monoclinic ordered In1.5Ga3.5Sn (P2/m, No. 10) by r²SCAN -> electrons per atom (filled shells, In 5s) 1.2, band centre from the Fermi level (filled shells, In 5s) -4.72 eV, electrons per atom (filled shells, In 5p) 1.6, band centre from the Fermi level (filled shells, In 5p) -3.88 eV, electrons per atom (filled shells, Ga 4s) 1.2, band centre from the Fermi level (filled shells, Ga 4s) -5.70 eV
monoclinic Fe-Zn-Al compound Fe6Zn2Al (C2/m, No. 12) by r²SCAN -> electrons per atom (filled shells, Fe 3d) 6.8, band centre from the Fermi level (filled shells, Fe 3d) -2.42 eV, electrons per atom (filled shells, Zn 3d) 9.9, band centre from the Fermi level (filled shells, Zn 3d) -7.38 eV, electrons per atom (filled shells, Al 3p) 2.9, band centre from the Fermi level (filled shells, Al 3p) -3.73 eV
Ba2SrZn2Ga2 (R-3m) by r2SCAN+rVV10 -> electrons per atom (filled shells, Ba 5p) 6.0, band centre from the Fermi level (filled shells, Ba 5p) -14.27 eV, electrons per atom (filled shells, Zn 3d) 10, band centre from the Fermi level (filled shells, Zn 3d) -7.30 eV, electrons per atom (filled shells, Ga 4s) 1.6, band centre from the Fermi level (filled shells, Ga 4s) -5.95 eV
monoclinic bismuth titanium tungsten oxide BiTiWO6 (C2, No. 5) by r2SCAN+U -> electrons per atom (filled shells, W 5d) 3.2, band centre from the valence band top (filled shells, W 5d) -5.47 eV, electrons per atom (filled shells, O 2p) 4.9, band centre from the valence band top (filled shells, O 2p) -4.67 eV
hexagonal Ba7I2Br12 (P-6, No. 174) by r2SCAN+rVV10 -> electrons per atom (filled shells, Ba 5p) 6.0, band centre from the valence band top (filled shells, Ba 5p) -11.39 eV, electrons per atom (filled shells, I 5p) 5.7, band centre from the valence band top (filled shells, I 5p) -0.48 eV, electrons per atom (filled shells, Br 4p) 5.8, band centre from the valence band top (filled shells, Br 4p) -1.32 eV
monoclinic Cu-Au-Ga compound Cu2Au8Ga (C2/m, No. 12) by r²SCAN -> electrons per atom (filled shells, Ga 4p) 2.4, band centre from the Fermi level (filled shells, Ga 4p) -4.40 eV
RuRh3 (Pm-3m) by r²SCAN -> electrons per atom (filled shells, Ru 4d) 7.1, band centre from the Fermi level (filled shells, Ru 4d) -2.93 eV, electrons per atom (filled shells, Rh 4d) 8.1, band centre from the Fermi level (filled shells, Rh 4d) -3.30 eV
monoclinic Y6InGe2Te3 (C2/m, No. 12) by r2SCAN+rVV10 -> electrons per atom (filled shells, Ge 4s) 1.4, band centre from the Fermi level (filled shells, Ge 4s) -7.88 eV, electrons per atom (filled shells, Ge 4p) 3.3, band centre from the Fermi level (filled shells, Ge 4p) -1.46 eV, electrons per atom (filled shells, Te 5s) 1.6, band centre from the Fermi level (filled shells, Te 5s) -11.90 eV
rock-salt LiCl by r²SCAN -> electrons per atom (filled shells, Cl 3p) 5.8, band centre from the valence band top (filled shells, Cl 3p) -1.26 eV
Mo4ZnGaC2 (P-6m2) by r²SCAN -> electrons per atom (filled shells, Ga 4p) 2.1, band centre from the Fermi level (filled shells, Ga 4p) -3.72 eV, electrons per atom (filled shells, C 2p) 3.1, band centre from the Fermi level (filled shells, C 2p) -5.74 eV
hexagonal Pd-Ag-Au-In compound Pd2AgAu3In3 (P-62m, No. 189) by r²SCAN -> electrons per atom (filled shells, In 5s) 1.1, band centre from the Fermi level (filled shells, In 5s) -6.35 eV, electrons per atom (filled shells, In 5p) 2.3, band centre from the Fermi level (filled shells, In 5p) -3.90 eV
monoclinic BiAsN (C2/m, No. 12) by r2SCAN+rVV10 -> electrons per atom (filled shells, Bi 6s) 1.9, band centre from the valence band top (filled shells, Bi 6s) -10.95 eV, electrons per atom (filled shells, Bi 6p) 2.5, band centre from the valence band top (filled shells, Bi 6p) -3.26 eV, electrons per atom (filled shells, As 4s) 1.8, band centre from the valence band top (filled shells, As 4s) -10.42 eV
monoclinic rubidium bismuth fluoride RbBi2F8 (C2/m, No. 12) by r²SCAN -> electrons per atom (filled shells, F 2p) 5.6, band centre from the Fermi level (filled shells, F 2p) -2.88 eV
orthorhombic Tl2CdBr3F (Immm, No. 71) by r2SCAN+rVV10 -> electrons per atom (filled shells, Br 4p) 5.5, band centre from the valence band top (filled shells, Br 4p) -1.74 eV, electrons per atom (filled shells, F 2p) 5.8, band centre from the valence band top (filled shells, F 2p) -3.04 eV
hexagonal Ca-Au-Ga compound CaAu3Ga2 (P6_3/mmc, No. 194) by r²SCAN -> electrons per atom (filled shells, Au 5d) 9.6, band centre from the Fermi level (filled shells, Au 5d) -5.08 eV, electrons per atom (filled shells, Ga 4s) 1.5, band centre from the Fermi level (filled shells, Ga 4s) -6.48 eV, electrons per atom (filled shells, Ga 4p) 2.5, band centre from the Fermi level (filled shells, Ga 4p) -3.57 eV
tetragonal K2NpI2Cl4 (I4/mmm, No. 139) by r2SCAN+U -> electrons per atom (filled shells, K 3p) 6.0, band centre from the valence band top (filled shells, K 3p) -12.72 eV, electrons per atom (filled shells, Np 6d) 2.3, electrons per atom (filled shells, Np 5f) 3.8, band centre from the valence band top (filled shells, Np 5f) -0.79 eV, electrons per atom (filled shells, I 5p) 5.4
tetragonal Ni-Ag-Ga compound Ni2AgGa (P4/mmm, No. 123) by r²SCAN -> electrons per atom (filled shells, Ni 3d) 8.9, band centre from the Fermi level (filled shells, Ni 3d) -1.44 eV, electrons per atom (filled shells, Ag 4d) 9.7, band centre from the Fermi level (filled shells, Ag 4d) -5.47 eV, electrons per atom (filled shells, Ga 4s) 1.4, band centre from the Fermi level (filled shells, Ga 4s) -6.98 eV
EuIn2P2 (P63/mmc) by r2SCAN+rVV10 -> electrons per atom (filled shells, P 3p) 3.8, band centre from the Fermi level (filled shells, P 3p) -3.79 eV
YPd6Au2 (P42/mnm) by r²SCAN -> electrons per atom (filled shells, Y 4d) 2.0, band centre from the Fermi level (filled shells, Y 4d) -3.13 eV, electrons per atom (filled shells, Pd 4d) 9.4, band centre from the Fermi level (filled shells, Pd 4d) -2.29 eV, electrons per atom (filled shells, Au 5d) 9.7, band centre from the Fermi level (filled shells, Au 5d) -4.34 eV
Sc3RhIn3Si2 (P-62m) by r²SCAN -> electrons per atom (filled shells, In 5p) 2.3, band centre from the Fermi level (filled shells, In 5p) -3.90 eV, electrons per atom (filled shells, Si 3p) 3.2, band centre from the Fermi level (filled shells, Si 3p) -3.36 eV
monoclinic ZnCr3O(PO4)3 (P2_1/m, No. 11) by r2SCAN+U -> electrons per atom (filled shells, O 2p) 5.0, band centre from the valence band top (filled shells, O 2p) -4.60 eV
BaCuO2Br (Cmcm) by r²SCAN -> electrons per atom (filled shells, Ba 5p) 5.9, band centre from the valence band top (filled shells, Ba 5p) -10.95 eV, electrons per atom (filled shells, Cu 3d) 9.0, band centre from the valence band top (filled shells, Cu 3d) -3.05 eV, electrons per atom (filled shells, O 2p) 5.1, band centre from the valence band top (filled shells, O 2p) -2.68 eV
orthorhombic potassium gallium fluoride KGaF4 (Cmcm, No. 63) by r²SCAN -> electrons per atom (filled shells, K 3p) 6.0, band centre from the valence band top (filled shells, K 3p) -8.85 eV, electrons per atom (filled shells, Ga 4s) 0.4, band centre from the valence band top (filled shells, Ga 4s) -5.01 eV, electrons per atom (filled shells, Ga 4p) 0.6, band centre from the valence band top (filled shells, Ga 4p) -2.90 eV
HfTi5Sn3 (P63/mcm) by r²SCAN -> electrons per atom (filled shells, Hf 5d) 3.3, band centre from the Fermi level (filled shells, Hf 5d) -1.86 eV, electrons per atom (filled shells, Ti 3d) 3.0, band centre from the Fermi level (filled shells, Ti 3d) -1.41 eV, electrons per atom (filled shells, Sn 5s) 1.3, band centre from the Fermi level (filled shells, Sn 5s) -8.33 eV
hexagonal Y-Pt-Zn compound Y3Pt2Zn3 (P-62m, No. 189) by r²SCAN -> electrons per atom (filled shells, Y 4d) 2.3, band centre from the Fermi level (filled shells, Y 4d) -2.52 eV, electrons per atom (filled shells, Pt 5d) 9.1, band centre from the Fermi level (filled shells, Pt 5d) -3.67 eV, electrons per atom (filled shells, Zn 3d) 10, band centre from the Fermi level (filled shells, Zn 3d) -7.31 eV
tetragonal Ba-Zn-In compound BaZn2In2 (I4/mmm, No. 139) by r²SCAN -> electrons per atom (filled shells, Ba 5p) 6.0, band centre from the Fermi level (filled shells, Ba 5p) -13.65 eV, electrons per atom (filled shells, Zn 3d) 10, band centre from the Fermi level (filled shells, Zn 3d) -7.33 eV, electrons per atom (filled shells, In 5s) 1.5, band centre from the Fermi level (filled shells, In 5s) -5.48 eV
TaMnIrGa (F-43m) by r²SCAN -> electrons per atom (filled shells, Ga 4s) 1.1, band centre from the valence band top (filled shells, Ga 4s) -8.38 eV, electrons per atom (filled shells, Ga 4p) 2.5, band centre from the valence band top (filled shells, Ga 4p) -4.54 eV
hexagonal Sr-Pt-Ga compound Sr2PtGa3 (P-6m2, No. 187) by r²SCAN -> electrons per atom (filled shells, Pt 5d) 9.2, band centre from the Fermi level (filled shells, Pt 5d) -3.29 eV, electrons per atom (filled shells, Ga 4s) 1.3, band centre from the Fermi level (filled shells, Ga 4s) -6.53 eV, electrons per atom (filled shells, Ga 4p) 2.5, band centre from the Fermi level (filled shells, Ga 4p) -2.35 eV
rhombohedral Ti-Ta-Ni-Sn compound Ti4TaNi5Sn5 (R3m, No. 160) by r²SCAN -> electrons per atom (filled shells, Ti 3d) 2.9, band centre from the Fermi level (filled shells, Ti 3d) -2.36 eV, electrons per atom (filled shells, Ta 5d) 4.0, band centre from the Fermi level (filled shells, Ta 5d) -3.23 eV, electrons per atom (filled shells, Ni 3d) 8.8, band centre from the Fermi level (filled shells, Ni 3d) -3.06 eV
tetragonal Mg-Pt-Al compound MgPt6Al (P4/mmm, No. 123) by r²SCAN -> electrons per atom (filled shells, Pt 5d) 9.0, band centre from the Fermi level (filled shells, Pt 5d) -3.46 eV, electrons per atom (filled shells, Al 3p) 2.1, band centre from the Fermi level (filled shells, Al 3p) -5.04 eV
tetragonal La-Pd-Sn-Bi compound LaPd2SnBi (P4/nmm, No. 129) by r²SCAN -> electrons per atom (filled shells, La 5d) 2.1, band centre from the Fermi level (filled shells, La 5d) -2.17 eV, electrons per atom (filled shells, La 4f) 0.2, band centre from the Fermi level (filled shells, La 4f) -1.57 eV, electrons per atom (filled shells, Pd 4d) 9.3, band centre from the Fermi level (filled shells, Pd 4d) -3.33 eV
tetragonal lanthanum rhodium gallium arsenide LaRh2GaAs (P4/nmm, No. 129) by r²SCAN -> electrons per atom (filled shells, La 5d) 2.1, band centre from the Fermi level (filled shells, La 5d) -2.77 eV, electrons per atom (filled shells, La 4f) 0.2, band centre from the Fermi level (filled shells, La 4f) -1.92 eV, electrons per atom (filled shells, Rh 4d) 8.3, band centre from the Fermi level (filled shells, Rh 4d) -2.74 eV